First-principles data

O$_6$PdSb$_2$ in P4$_2$/mnm by r²SCAN -> C$_V$,m at 50 K 20.7 J/(mol K), C$_V$,m at 100 K 65.7 J/(mol K), C$_V$,m at 200 K 131.4 J/(mol K), C$_V$,m at 298 K 168.3 J/(mol K), C$_V$,m at 600 K 207.0 J/(mol K), C$_V$,m at 1000 K 217.8 J/(mol K)
Cu$_2$La$_2$O$_2$SSe in P4mm by r²SCAN -> C$_V$,m at 50 K 64.0 J/(mol K), C$_V$,m at 100 K 117.6 J/(mol K), C$_V$,m at 200 K 164.8 J/(mol K), C$_V$,m at 298 K 180.8 J/(mol K), C$_V$,m at 600 K 194.4 J/(mol K), C$_V$,m at 1000 K 197.6 J/(mol K)
barium lanthanum indium sulfide Ba$_2$LaInS$_5$ in Cmc2$_1$ by r2SCAN+rVV10 -> C$_V$,m at 50 K 75.6 J/(mol K), C$_V$,m at 100 K 144.9 J/(mol K), C$_V$,m at 200 K 197.1 J/(mol K), C$_V$,m at 298 K 211.5 J/(mol K), C$_V$,m at 600 K 221.4 J/(mol K), C$_V$,m at 1000 K 223.2 J/(mol K)
BaSnOTe in Pnma by r2SCAN+rVV10 -> C$_V$,m at 50 K 46.4 J/(mol K), C$_V$,m at 100 K 70.4 J/(mol K), C$_V$,m at 200 K 86.8 J/(mol K), C$_V$,m at 298 K 92.8 J/(mol K), C$_V$,m at 600 K 97.6 J/(mol K), C$_V$,m at 1000 K 99.2 J/(mol K)
PdBr2 in C2/c by r2SCAN+rVV10 -> C$_V$,m at 50 K 32.4 J/(mol K), C$_V$,m at 100 K 54.0 J/(mol K), C$_V$,m at 200 K 67.8 J/(mol K), C$_V$,m at 298 K 71.4 J/(mol K), C$_V$,m at 600 K 74.1 J/(mol K), C$_V$,m at 1000 K 74.4 J/(mol K)
ordered TiGe$_{0.25}$Si$_{1.75}$ in I2$_1$2$_1$2$_1$ by r²SCAN -> C$_V$,m at 50 K 5.4 J/(mol K), C$_V$,m at 100 K 27.3 J/(mol K), C$_V$,m at 200 K 54.9 J/(mol K), C$_V$,m at 298 K 64.8 J/(mol K), C$_V$,m at 600 K 72.0 J/(mol K), C$_V$,m at 1000 K 73.8 J/(mol K)
dysprosium rhenium oxide Dy$_3$ReO$_7$ in C222$_1$ by r²SCAN -> C$_V$,m at 50 K 42 J/(mol K), C$_V$,m at 100 K 99 J/(mol K), C$_V$,m at 200 K 177 J/(mol K), C$_V$,m at 298 K 217 J/(mol K), C$_V$,m at 600 K 256 J/(mol K), C$_V$,m at 1000 K 267 J/(mol K)
Ag2CdGeTe2Se2 in Fmm2 by r2SCAN+rVV10 -> C$_V$,m at 50 K 96.8 J/(mol K), C$_V$,m at 100 K 153.6 J/(mol K), C$_V$,m at 200 K 184.8 J/(mol K), C$_V$,m at 298 K 192.8 J/(mol K), C$_V$,m at 600 K 197.6 J/(mol K), C$_V$,m at 1000 K 199.2 J/(mol K)